LaFe6Si6 [P6/mmm] by r2SCAN meta-GGA → product of resistivity and electron mean free path along the least favourable axis 39.9 ×10⁻¹⁶ Ω m²
Zn7Al5 [C2/m] by r2SCAN meta-GGA → product of resistivity and electron mean free path along the least favourable axis 12.2 ×10⁻¹⁶ Ω m²
Ca3Pt9SiB2 [P-3m1] by r2SCAN meta-GGA → product of resistivity and electron mean free path along the least favourable axis 24.0 ×10⁻¹⁶ Ω m²
Mg4InGa3 [P4/mmm] by r2SCAN meta-GGA → product of resistivity and electron mean free path along the least favourable axis 9.50 ×10⁻¹⁶ Ω m²
BaCaPdSi3 [Fmmm] by r2SCAN meta-GGA → product of resistivity and electron mean free path along the least favourable axis 64.8 ×10⁻¹⁶ Ω m²
CoNi2Zn4 [I4/mmm] by r2SCAN meta-GGA → product of resistivity and electron mean free path along the least favourable axis 22.7 ×10⁻¹⁶ Ω m²
Sc3PtAg2 [P4/mmm] by r2SCAN meta-GGA → product of resistivity and electron mean free path along the least favourable axis 13.5 ×10⁻¹⁶ Ω m²
ZrAlSb2 [Amm2] by r2SCAN meta-GGA → product of resistivity and electron mean free path along the least favourable axis 98.9 ×10⁻¹⁶ Ω m²
YSc3Pd8Sn4 [R-3m] by r2SCAN meta-GGA → product of resistivity and electron mean free path along the least favourable axis 21.1 ×10⁻¹⁶ Ω m²
EuCu5 [P6/mmm] by r2SCAN meta-GGA → product of resistivity and electron mean free path along the least favourable axis 18.3 ×10⁻¹⁶ Ω m², degree of transport spin polarisation -19 %
CaHf2Pt2 [I4/mmm] by r2SCAN meta-GGA → product of resistivity and electron mean free path along the least favourable axis 33.9 ×10⁻¹⁶ Ω m²
Cu4AuGa2 [Immm] by r2SCAN meta-GGA → product of resistivity and electron mean free path along the least favourable axis 11.4 ×10⁻¹⁶ Ω m²
Sr4Au3Ge [Pmm2] by r2SCAN meta-GGA → product of resistivity and electron mean free path along the least favourable axis 41.6 ×10⁻¹⁶ Ω m²
Mg3Zr [P4/mmm] by r2SCAN meta-GGA → product of resistivity and electron mean free path along the least favourable axis 44.3 ×10⁻¹⁶ Ω m²
Y2Ru2Al [Immm] by r2SCAN meta-GGA → product of resistivity and electron mean free path along the least favourable axis 21.7 ×10⁻¹⁶ Ω m²
Sc4Mo2Ge3C3 [C2/c] by r2SCAN meta-GGA → product of resistivity and electron mean free path along the least favourable axis 57.6 ×10⁻¹⁶ Ω m²
YHf2N3 [P-3m1] by r2SCAN meta-GGA → product of resistivity and electron mean free path along the least favourable axis 10.7 ×10⁻¹⁶ Ω m²
YRuGa5 [P4/mmm] by r2SCAN meta-GGA → product of resistivity and electron mean free path along the least favourable axis 19.2 ×10⁻¹⁶ Ω m²
CaPt2Zn [R-3m] by r2SCAN meta-GGA → product of resistivity and electron mean free path along the least favourable axis 25.4 ×10⁻¹⁶ Ω m²
SrAu3Ge [P4/nmm] by r2SCAN meta-GGA → product of resistivity and electron mean free path along the least favourable axis 16.9 ×10⁻¹⁶ Ω m²
MgNi6Zn5 [Immm] by r2SCAN meta-GGA → product of resistivity and electron mean free path along the least favourable axis 16.6 ×10⁻¹⁶ Ω m²
Ba3Pd4P4 [Pmmm] by r2SCAN meta-GGA → product of resistivity and electron mean free path along the least favourable axis 39.6 ×10⁻¹⁶ Ω m²
La3Au4Sn2 [C2/m] by r2SCAN meta-GGA → product of resistivity and electron mean free path along the least favourable axis 54.4 ×10⁻¹⁶ Ω m²
SrAmVO4 [I4mm] by r²SCAN+U → product of resistivity and electron mean free path along the least favourable axis 396 ×10⁻¹⁶ Ω m², degree of transport spin polarisation 100 %
MgGa [C2/m] by r2SCAN meta-GGA → product of resistivity and electron mean free path along the least favourable axis 11.9 ×10⁻¹⁶ Ω m²
Sc3Pd12Zn [P4/mmm] by r2SCAN meta-GGA → product of resistivity and electron mean free path along the least favourable axis 22.6 ×10⁻¹⁶ Ω m²
Sr2Ni2Ag [Immm] by r2SCAN meta-GGA → product of resistivity and electron mean free path along the least favourable axis 27.4 ×10⁻¹⁶ Ω m²
Mn3Al [I4/mmm] by r2SCAN meta-GGA → product of resistivity and electron mean free path along the least favourable axis 16.5 ×10⁻¹⁶ Ω m², degree of transport spin polarisation -72 %
W2CoIr5 [Amm2] by r2SCAN meta-GGA → product of resistivity and electron mean free path along the least favourable axis 27.5 ×10⁻¹⁶ Ω m²
Y2IrPt3Ge4 [P-4m2] by r2SCAN meta-GGA → product of resistivity and electron mean free path along the least favourable axis 14.8 ×10⁻¹⁶ Ω m²
Hf2SbTe2 [R-3m] by r²SCAN+rVV10 → product of resistivity and electron mean free path along the least favourable axis 131 ×10⁻¹⁶ Ω m²
ErMoB3 [P21/m] by r2SCAN meta-GGA → product of resistivity and electron mean free path along the least favourable axis 26.5 ×10⁻¹⁶ Ω m²